When TaV2Ge2C2 (space group P-3m1) is calculated with PBEsol, for its lowest face, the surface formation energy per unit area is 1.10 J/m² and the workfunction ϕ is 5.43 eV.